Computed values

Within r²SCAN, BiTeS₄ in P1̄ is found to have a unit cell volume of 1521 Å³ and a number of formula units Z of 8. Within r²SCAN, Ruddlesden-Popper strontium orthostannate in I4/mmm is found to have a cell volume V of 207.8 Å³ and a number of atoms in the cell of 14. Within MACE-MPA-0 (machine-learned potential), yttrium orthoaluminate in Cc is found to have a conventional cell volume (20 atoms) of 305.8 Å³ and a volume per atom of 15.29 Å³. Within r²SCAN+D3(BJ), MgSb₂F₈ in C2/m is found to have a conventional cell volume (Z = 2) of 309.6 Å³. Nb5Mo5Si6 in Cm was studied in r²SCAN, where its unit cell volume (32 atoms) equals 482.2 Å³. Within PBE+D3(BJ), trigonal tellurium is found to have a unit cell volume (3 atoms) of 96.11 Å³. Within GGA-PBEsol, AgLaZnIn₂ in I4̄m2 is found to have a cell volume V of 232.0 Å³ and a number of atoms in the cell of 10. Within r²SCAN, Li3MgTi6V2N12 in P-1 is found to have a unit cell volume of 219.4 Å³ and a number of atoms in the cell of 24. Within r²SCAN+rVV10, SBr in Aea2 (remark: doubtful: it relaxed to a cell whose proportions differ from the given one's by over 8%) is found to have a cell volume V of 456.5 Å³ and a number of formula units Z of 8. Within PET-OMat-S (machine-learned potential), W₂NiAl₃ in R3̄m is found to have a cell volume (hexagonal axes) of 251.5 Å³ and a number of formula units Z of 3. Within r²SCAN+rVV10, K3OBr in Pm-3m is found to have a volume of the unit cell of 136.5 Å³ and a number of formula units Z of 1. Within r²SCAN, K6NaCaSc(CN2)6 in P2/m is found to have a cell volume (27 atoms) of 415.0 Å³. Within MACE-MPA-0 (machine-learned potential), Mg3Y3PtAuAl in P-6 is found to have a volume of the unit cell (Z = 1) of 205.5 Å³. Within GGA-PBEsol, Na₄Zn₄SiCSe₂ in I4mm is found to have a unit-cell volume of 463.6 Å³ and a number of atoms in the cell of 24. hexagonal lanthanum oxysulfide was studied in r²SCAN, where its unit cell volume (5 atoms) equals 99.01 Å³. Within DFT-LDA, Pt₃Si in Pm3̄m is found to have a unit cell volume of 56.74 Å³, a number of formula units Z of 1 and a volume per atom of 14.19 Å³. SnGe3Se2Te2 in R3m was studied in r²SCAN+rVV10, where its unit-cell volume (hexagonal axes) equals 627.4 Å³ and its number of formula units Z equals 3. Within r²SCAN, Ta₃V₃C in I4₁/amd is found to have a cell volume of 805.3 Å³ and a number of formula units Z of 8. Ti4InGeN2 in P-6m2 was studied in DFT-LDA, where its conventional cell volume equals 103.6 Å³ and its number of atoms in the cell equals 8. Within GGA-PBEsol, VW in Amm2 is found to have a volume of the unit cell of 229.4 Å³ and a number of atoms in the cell of 16. Within r²SCAN, Li₈Ag₄BiSb₃ in P4̄3m is found to have a unit cell volume of 295.2 Å³, a number of formula units Z of 1 and a volume per atom of 18.45 Å³. Within r²SCAN+rVV10, Sr₂CuSiH in P6₃/mmc is found to have a cell volume of 224.8 Å³ and a number of atoms in the cell of 10. InSe3 in P1 was studied in DFT-LDA, where its unit cell volume (8 atoms) equals 215.6 Å³ and its volume per atom equals 26.96 Å³. Within HSE, AlGa3O4 in C2 is found to have a cell volume V (16 atoms) of 212.7 Å³.